Sr<sub>2</sub>CaRuO<sub>6</sub> in I4/m; r2SCAN+D3(BJ)-ATM; density of states within about 0.2 eV of the Fermi level: 0.309 states/eV per atom; spin polarisation near the Fermi level: 99.99 %; largest spin moment on one atom: 1.205 μB
NaAgCuBr<sub>5</sub> in C2/c; r2SCAN+U+rVV10; magnetic moment: 0.0 μB per atom
IrP<sub>3</sub>(100) [Im-3] with a BaZrN<sub>2</sub>(001) [P4/nmm] overlayer; r2SCAN+rVV10; work of separation: 1.00 J/m²; shortest distance across: 3.26 Å; interface dipole: -3.58 eV
LiO (lithium peroxide) in P4<sub>2</sub>/mnm; mTASK; onset of strong absorption (10 per μm): 10.15 eV; reflectance at 589 nm: 3.121 %; refractive index at 589 nm: 1.429; extinction coefficient at 589 nm: 0.000; refractive index at 193 nm: 1.529; extinction coefficient at 193 nm: 0.084
SrErCuS<sub>3</sub> in Cmcm; DFT (r2SCAN); electron density of states mass: 0.67 m_e; effective density of conduction states at 300 K: 1.4e+19 per cm³; distance to the next conduction band: 0.48 eV; hole mass: 1.0 m_e; hole density of states mass: 1.2 m_e; effective density of valence states at 300 K: 3.3e+19 per cm³
WSi<sub>2</sub> contact on GaN(10-10); r2SCAN with HSE06 band edges (remark: this method failed its lab check); electron barrier: 0.64 eV; hole barrier: 2.52 eV
Ba2LaSbO6 in C2/m, neutral O vacancy, O-rich; DFT (r2SCAN); formation energy: 4.7 eV
HoAu2 in I4/mmm; DFT (r2SCAN) (remark: metallic, and in good metals electrons carry most of the heat); electronic thermal conductivity by Wiedemann Franz at 300 K: 74 W/(m K); bulk over shear modulus: 2.65; longitudinal sound speed: 3.36 km/s; transverse sound speed: 1.68 km/s; mean sound speed: 1.89 km/s; Debye temperature: 206 K; minimum lattice thermal conductivity: 0.50 W/(m K)
K2ScCrS4 in P2/m; DFT (r2SCAN); largest spin moment within a sphere: 2.85 μB
Sr2Ni2Ga3 in C2/m; DFT (r2SCAN); elastic constant (C44): 58.3 GPa; elastic constant (C55): 30.1 GPa; elastic constant (C66): 24.9 GPa; elastic constant (C15): -12.1 GPa; elastic constant (C25): 2.5 GPa; elastic constant (C35): 21.9 GPa
Ge<sub>3</sub>Si<sub>11</sub> in R3m, +0.8% [1-100] uniaxial strain; DFT (PBEsol); lowest optical phonon at the zone centre (negative if imaginary): 51.71 cm⁻¹
BaHf<sub>2</sub>N<sub>3</sub> in Immm; DFT (r2SCAN); nearest neighbours (Hf–N): 2.08 Å; nearest neighbours (Ba–N): 2.90 Å
CoFe<sub>2</sub>Se<sub>4</sub>(010) surface in C2/m, t<sub>film</sub> = 6.9 Å; PBEsol+DMFT; largest lasting moment of a d shell in the paramagnet: 1.620 μB; largest instantaneous moment of a d shell: 2.258 μB; mass enhancement of the quasiparticles: 2.466
V<sub>2</sub>TiSiC<sub>4</sub> in P3m1; PET-OMAD-S (machine-learned potential) (remark: without LO-TO splitting); highest zone-center phonon: 745 cm⁻¹
monoclinic MgZn5TeSSe4 in Cm; r2SCAN+D3(BJ) (remark: doubtful: it includes the strain energy of another functional's geometry); formation energy: -0.9 eV per atom
ZrPtGe in F-43m, at 6 GPa; hybrid DFT (HSE06); calculated smallest direct gap: 2.541 eV
Ni4B3 in C2/c; DFT (PBEsol); phonon-limited resistivity at 300 K: 34 μΩ cm
CaSnO<sub>3</sub> (calcium stannate) in Cmcm, 300 K; DFT (r2SCAN); median speed (heat carriers along the worst direction): 2.5 km/s; median lifetime (heat carriers along the worst direction): 11 ps
La<sub>5</sub>GeS<sub>4</sub> in I4/m; r2SCAN+rVV10; absorption of a small sphere in water (400 to 700 nm): 21 μm²/μm³; absorption of a small sphere in water (700 to 1350 nm): 20 μm²/μm³
Ge<sub>2</sub>Bi<sub>2</sub>Se<sub>5</sub> in R3m; rVV10; lowest optical phonon at the zone centre (negative if imaginary): 23.37 cm⁻¹
Ga<sub>3</sub>Al<sub>2</sub>PAs<sub>4</sub> in R3m, -1.6% [11-20] uniaxial strain; DFT (PBEsol); energy relative to the unstrained cell: 2.079 meV/atom; uniaxial stress, positive in tension: -1.889 GPa
beta-ZrPt; DFT (r2SCAN); shear modulus: 18 GPa; Young's modulus: 51 GPa
VRhPt2 in Amm2; DFT (r2SCAN); magnetic moment: 0.1 μB per atom
Zn(H<sub>2</sub>PO<sub>2</sub>)<sub>2</sub> (zinc hypophosphite) in Pmma; r2SCAN+rVV10; electron effective mass: 0.64 electron masses